First-principles data

alpha-Al2O3 (space group R-3c), N on O's site next to Zn on Al's site
functional: HSE06 hybrid DFT
M_tot (q = +2): 0 μB
M_tot (q = 0): 2 μB
M_tot (q = -1): 1 μB
M_tot (q = -2): 0 μB

gallium monophosphide, N incorporated on the P sublattice (N_P)
functional: HSE06 hybrid DFT
M_tot (q = 0): 0 μB

2H-moly disulfide (space group P6₃/mmc), W incorporated on the Mo sublattice (W_Mo)
functional: HSE06 hybrid DFT
M_tot (q = 0): 0 μB

ordered Hf₀.₅Zr₀.₅O₂ (space group Pc), Ti incorporated on the Hf sublattice complexed with Y incorporated on the Hf sublattice (Ti_Hf–Y_Hf), an ordered alloy
functional: HSE06 hybrid DFT
M_tot (q = 0): 1 μB
M_tot (q = -1): 0 μB
M_tot (q = -2): 1 μB
M_tot (q = -3): 2 μB

hafnium(IV) silicate (space group I4₁/amd), F incorporated on the O sublattice complexed with interstitial H (F_O–Hᵢ)
functional: HSE06 hybrid DFT
remark: the host may rearrange around F_O–H_i(-2)
M_tot (q = -2): 0 μB